Simulation summary

CdReO4F (C2/m) by hybrid DFT (HSE06) => calculated minimum vertical gap between the valence and conduction bands 5.34 eV, calculated E_g^SOC 5.28 eV, calculated lowest direct bandgap including spin-orbit interaction 5.32 eV
tetragonal CaMgP (calcium magnesium phosphide) (I4/mmm, no. 139) by hybrid DFT (HSE06) => calculated minimum vertical gap between the valence and conduction bands 0.54 eV, calculated E_g^SOC 0.06 eV, calculated lowest direct bandgap including spin-orbit interaction 0.54 eV
orthorhombic UNp2O6 (uranium neptunium oxide) (Immm, no. 71) by hybrid DFT (HSE06) => calculated minimum vertical gap between the valence and conduction bands 2.00 eV
CsCoO2 (Cmce) by hybrid DFT (HSE06) => calculated minimum vertical gap between the valence and conduction bands 3.05 eV
trigonal NaBaNpBr6 (sodium barium neptunium bromide) (P-31c, no. 163) by hybrid DFT (HSE06) => calculated minimum vertical gap between the valence and conduction bands 3.80 eV
Ra2Cr2OSe2F2 (I4/mmm) by hybrid DFT (HSE06) => calculated minimum vertical gap between the valence and conduction bands 1.52 eV
orthorhombic Rb3Br2Cl (Immm, no. 71) by hybrid DFT (HSE06) => calculated minimum vertical gap between the valence and conduction bands 5.66 eV, calculated E_g^SOC 5.50 eV, calculated lowest direct bandgap including spin-orbit interaction 5.50 eV
monoclinic C7H17Br2MnNO4 (P21, no. 4) by hybrid DFT (HSE06) => calculated minimum vertical gap between the valence and conduction bands 5.12 eV
orthorhombic RbBa2ReN4 (rubidium barium rhenium nitride) (Pmn21, no. 31) by hybrid DFT (HSE06) => calculated minimum vertical gap between the valence and conduction bands 3.18 eV, calculated E_g^SOC 3.16 eV, calculated lowest direct bandgap including spin-orbit interaction 3.17 eV
triclinic C15H10N4O2 (P-1, no. 2) by hybrid DFT (HSE06) => calculated minimum vertical gap between the valence and conduction bands 3.44 eV, calculated E_g^SOC 3.32 eV
La2MnCrO6 (P21/c) by hybrid DFT (HSE06) => calculated minimum vertical gap between the valence and conduction bands 2.52 eV
rhombohedral BaSrBiAt (R3m, no. 160) by hybrid DFT (HSE06) => calculated minimum vertical gap between the valence and conduction bands 1.40 eV, calculated E_g^SOC 0.85 eV, calculated lowest direct bandgap including spin-orbit interaction 0.85 eV
monoclinic Lu2MoO6 (lutetium molybdenum oxide) (C2/c, no. 15) by hybrid DFT (HSE06) => calculated minimum vertical gap between the valence and conduction bands 3.19 eV
RbGd2CuS4 (Cmcm) by DFT (r2SCAN) => calculated minimum vertical gap between the valence and conduction bands 1.32 eV
trigonal Ba2MnF6 (barium manganese fluoride) (P-3m1, no. 164) by hybrid DFT (HSE06) => calculated minimum vertical gap between the valence and conduction bands 5.93 eV
C24H24MnN6O10 (P-1) by r²SCAN+rVV10 => calculated minimum vertical gap between the valence and conduction bands 1.75 eV
triclinic PtS2Cl6 (P-1, no. 2) by hybrid DFT (HSE06) => calculated minimum vertical gap between the valence and conduction bands 3.04 eV, calculated E_g^SOC 2.89 eV, calculated lowest direct bandgap including spin-orbit interaction 2.89 eV
Rb2KSbF6 (Fm-3m) by hybrid DFT (HSE06) => calculated minimum vertical gap between the valence and conduction bands 5.24 eV
monoclinic C14H17NO2 (P21, no. 4) by hybrid DFT (HSE06) => calculated minimum vertical gap between the valence and conduction bands 5.35 eV, calculated E_g^SOC 5.35 eV
trigonal CsFeMo2O8 (cesium iron molybdenum oxide) (P-3, no. 147) by hybrid DFT (HSE06) => calculated minimum vertical gap between the valence and conduction bands 3.98 eV
C24H40N2Si2 (P-1) by hybrid DFT (HSE06) => calculated minimum vertical gap between the valence and conduction bands 4.38 eV, calculated E_g^SOC 4.25 eV
rhombohedral Tm6UO12 (thulium uranium oxide) (R-3, no. 148) by hybrid DFT (HSE06) (remark: 4f levels left out) => calculated minimum vertical gap between the valence and conduction bands 3.77 eV, calculated E_g^SOC 3.54 eV, calculated lowest direct bandgap including spin-orbit interaction 3.60 eV
Ga3OCl4 (P-1) by hybrid DFT (HSE06) => calculated minimum vertical gap between the valence and conduction bands 4.54 eV
Y2Se3 (Fddd) by hybrid DFT (HSE06) => calculated minimum vertical gap between the valence and conduction bands 2.11 eV, calculated E_g^SOC 1.93 eV, calculated lowest direct bandgap including spin-orbit interaction 1.96 eV
monoclinic NaH3Se2O6 (P21/c, no. 14) by HSEsol => calculated minimum vertical gap between the valence and conduction bands 6.10 eV [experiment: optical gap 4.95 eV (α, single crystal, 293 K, optical absorption edge)]
rhombohedral ordered Mg0.5Cd0.5O (R-3m, no. 166) by hybrid DFT (HSE06) => calculated minimum vertical gap between the valence and conduction bands 3.42 eV
tetragonal CsCaH2F (P4/mmm, no. 123) by hybrid DFT (HSE06) => calculated minimum vertical gap between the valence and conduction bands 4.20 eV, calculated E_g^SOC 4.17 eV
CaFe2O4-type BaHo2O4 by DFT (r2SCAN) (remark: 4f levels left out) => calculated minimum vertical gap between the valence and conduction bands 3.81 eV
tetragonal SrHCl (P4/nmm, no. 129) by hybrid DFT (HSE06) => calculated minimum vertical gap between the valence and conduction bands 5.05 eV, calculated E_g^SOC 5.05 eV
hexagonal SrYbSi4N7 (P63mc, no. 186) by hybrid DFT (HSE06) => calculated minimum vertical gap between the valence and conduction bands 3.67 eV
monoclinic C8H8F4I2N2 (P21/c, no. 14) by r²SCAN+rVV10 => calculated minimum vertical gap between the valence and conduction bands 4.02 eV, calculated E_g^SOC 3.80 eV
In4Sb3P (Pmm2) by hybrid DFT (HSE06) => calculated minimum vertical gap between the valence and conduction bands 0.25 eV, calculated E_g^SOC 0.07 eV